At the r2SCAN meta-GGA level, La2Ag3Zn4Al [P-4m2] shows a formation energy from the elements of -0.30 eV atom⁻¹. According to r2SCAN meta-GGA, rhombohedral Sc8CN3 [R-3m] has a formation energy from the elements of -1.22 eV atom⁻¹. According to r2SCAN meta-GGA, monoclinic RhLi2Ga [P2_1/m] has a formation energy from the elements of -0.46 eV atom⁻¹. At the r2SCAN meta-GGA level, orthorhombic Ag2SbInSe4 [Ama2] shows a formation energy from the elements of -0.26 eV atom⁻¹. At the r2SCAN meta-GGA level, orthorhombic Mg3Co2Ga3 [Pnma] shows a formation energy from the elements of -0.13 eV atom⁻¹. According to r²SCAN+U, Ca3Fe2Re2O12 [P1] has a formation energy from the elements of -2.35 eV atom⁻¹. According to r²SCAN+rVV10, monoclinic LaAs3S6 [P2_1/m] has a formation energy from the elements of -0.70 eV atom⁻¹. According to SevenNet-l3i5 (machine-learned potential), orthorhombic CdHgOTe [I2_12_12_1] (superlattice period 1 + 1) (remark: doubtful: it relaxed to a cell whose proportions differ from the given one's by over 8%) has a formation energy from the elements of -0.40 eV atom⁻¹. At the r2SCAN meta-GGA level, hexagonal SrCu2Ge [P6_3/mmc] shows a formation energy from the elements of -0.29 eV atom⁻¹. According to r2SCAN meta-GGA, monoclinic Ag3POSe3 [Cm] has a formation energy from the elements of -0.42 eV atom⁻¹. At the r2SCAN meta-GGA level, tetragonal La2GeS [I4_1/amd] shows a formation energy from the elements of -1.75 eV atom⁻¹. At the r²SCAN+rVV10 level, monoclinic Sn3S4 [P2_1/c] shows a formation energy from the elements of -0.40 eV atom⁻¹. According to r2SCAN meta-GGA, Sc3ZrBi2 [P-4m2] has a formation energy from the elements of -0.61 eV atom⁻¹. At the GGA-PBEsol level, Au4Zn2Al [I4/mmm] shows a formation energy from the elements of -0.23 eV atom⁻¹. According to HSE06 hybrid DFT, orthorhombic MgPb4S4Se [Imm2] (remark: doubtful: it includes the strain energy of another functional's geometry) has a formation energy from the elements of -0.71 eV atom⁻¹. According to r2SCAN meta-GGA, hexagonal Hf6FeTe2 [P-62m] has a formation energy from the elements of -0.40 eV atom⁻¹. At the r2SCAN meta-GGA level, tetragonal La2Pt4AuGe3 [P-4m2] shows a formation energy from the elements of -0.93 eV atom⁻¹. At the GGA-PBEsol level, rhombohedral PdPtH6 [R-3] shows a formation energy from the elements of 0.03 eV atom⁻¹. According to r2SCAN meta-GGA, 2H-CuScO2 has a formation energy from the elements of -2.59 eV atom⁻¹. At the r2SCAN meta-GGA level, cubic ZrV [Fd-3m] shows a formation energy from the elements of 0.06 eV atom⁻¹. At the GGA-PBEsol level, monoclinic YWN3 [Pm] shows a formation energy from the elements of -1.05 eV atom⁻¹. According to r2SCAN meta-GGA, rhombohedral Sc4Pt3Ge [R-3m] has a formation energy from the elements of -1.15 eV atom⁻¹. According to optPBE-vdW, tetragonal Cs2TeCl4I2 [I4/mmm] (remark: doubtful: it includes the strain energy of another functional's geometry) has a formation energy from the elements of -1.41 eV atom⁻¹. At the MACE-MPA-0 (machine-learned potential) level, monoclinic PdCo2Sn4 [C2/m] shows a formation energy from the elements of -0.22 eV atom⁻¹. At the r²SCAN+rVV10 level, rhombohedral Ge4SnS3Te2 [R3m] shows a formation energy from the elements of -0.18 eV atom⁻¹. At the rVV10 level, NaCl-type HoN shows a formation energy from the elements of -1.83 eV atom⁻¹. Measurements on HoN (Fm-3m) find a formation enthalpy of -1.84 eV/atom (rock salt). At the PET-OMAD-S (machine-learned potential) level, monoclinic InGeTe3 [P2_1/m] shows a formation energy from the elements of -0.11 eV atom⁻¹. At the r²SCAN+rVV10 level, trigonal CaSb4Te7 [P-3m1] shows a formation energy from the elements of -0.41 eV atom⁻¹. According to GGA-PBEsol, tetragonal CaCo2BP [I4mm] has a formation energy from the elements of -0.69 eV atom⁻¹. According to r²SCAN+U, cubic K9Fe2O7 [P2_13] has a formation energy from the elements of -1.51 eV atom⁻¹. At the PET-OMAD-S+D3(BJ) (machine-learned potential) level, CsSnCl3 [Pnma] shows a formation energy from the elements of -1.60 eV atom⁻¹. At the r²SCAN+U level, triclinic V3O5 [P-1] shows a formation energy from the elements of -2.52 eV atom⁻¹. In experiments on V3O5 (P2/c), the formation enthalpy is -1933 kJ/mol (298 K).